Calculated properties

| Crystal | Space group | System | Functional | Remark | Result | measured |
|---|---|---|---|---|---|---|
| AlCr2InO6 | R3 | - | r2SCAN+U | - | 1D u_rms(In) at 298 K 0.059 Å; 1D u_rms(Al) at 298 K 0.058 Å; 1D u_rms(Cr) at 298 K 0.052 Å; 1D u_rms(O) at 298 K 0.064 Å | - |
| Sc2Co2Ga | Immm | - | r2SCAN + spin-orbit coupling | - | orbital magnetic moment of scandium with spins along the b axis -0.003 Bohr magnetons; orbital magnetic moment of cobalt with spins along the b axis 0.042 Bohr magnetons | - |
| Mn2P2S7 | C2 | - | r2SCAN | - | effective hole mass along a direction 2° from the a axis 1.7 m0; mh* along b 2.0 m0; effective mass of holes at 2° to the ab-plane normal 19 m0 | - |
| In0.0625Ga0.9375P/In0.875Al0.125P on GaAs(110) | - | - | HSE06 + spin-orbit coupling | - | conduction-band offset (In0.875Al0.125P minus In0.0625Ga0.9375P) -0.082 eV; valence-band offset (In0.0625Ga0.9375P minus In0.875Al0.125P) -0.025 eV; calculated Eg(In0.0625Ga0.9375P) 1.797 eV; calculated Eg(In0.875Al0.125P) 1.690 eV | - |
| InP | P42/mnm | - | mBJ | - | harmonic average of the effective mass of holes over crystal directions 0.345 m0 | InP (sphalerite, F-43m): hole mass 0.4 m_e |
| Mn2Sn2Yb | I4/mmm | - | MACE-MPA-0 (machine-learned potential) | not the ground state | bulk modulus B0 36 GPa | - |
| TeSbBr | P3m1 | - | r2SCAN+D3(BJ) | - | lowest ω_opt(Γ) (< 0 if imaginary) 70.59 cm⁻¹; directionally averaged lattice thermal conductivity κL at 300 K 1.948 W/mK; κph(300 K) perpendicular to the c axis 2.576 W/mK; c-axis lattice thermal conductivity at 300 K 0.693 W/mK; average lattice thermal conductivity of the isotopically pure crystal at 300 K 1.958 W/mK | - |
| Cs2Te3 | Cmc21 | - | the study of doping limits (r2SCAN+rVV10, against HSE06's band edges) | - | depth of the n-type pinning level below the bottom of the conduction band -0.41 eV; p-type Fermi-level pinning energy above the valence-band maximum 0.01 eV | - |
| Ba4NaOP3 | I4/mcm | - | r2SCAN + spin-orbit coupling | - | spin-orbit-induced spin splitting in the valence band 0.00 meV; VB spin-splitting coefficient α 0.00 eV Å; spin splitting ΔCB 0.00 meV; conduction-band spin-splitting constant α 0.00 eV Å | - |
| La3OS2 | P-3m1 | - | r2SCAN | - | width of the photon-energy range with hyperbolic dispersion 0.00 eV; average imaginary part of the interband relative permittivity (800–2500 nm) 19 | - |
| CoSi2(110) grown on rhombohedral LaAlO3(11-20) | - | - | r2SCAN+rVV10 | this method failed a lab check: work of separation | work of separation (WoS) 1.89 J/m2 | - |
| LaNi3Zn2 | - | thin film exposing the (110) face, ~12 Å thick, indexed on the ordered crystal's axes, outermost Ni replaced by Co | HSE06 | - | calculated energy gap 0.00 eV | - |
| LaMg2Sn2Zn2 | R-3m | - | r2SCAN | - | real part of the dielectric function at 633 nm 3.8; ε″(633 nm) 27 | - |
| AlC3Sc3 | Pmma | - | r2SCAN | - | ρλ along the worst axis 37.8 ×10⁻¹⁶ Ω m² | - |
| Nb6NiRu | I4/mmm | - | r2SCAN | - | Nb 4d PDOS at EF (states/eV/Nb atom) 1.02; Ni 3d PDOS at EF (states/eV/Ni atom) 1.17; Ru 4d PDOS at EF (states/eV/Ru atom) 0.74 | - |
| CuSe4W | P2/c | - | r2SCAN | - | average DOS within approximately ±0.4 eV of the Fermi level 0.489 states/eV per atom | - |